Computed values

Sc3RhCu2Ge3 [Amm2, no. 38] by SevenNet-l3i5 (machine-learned potential) => mean atomic volume 17 Å^3/atom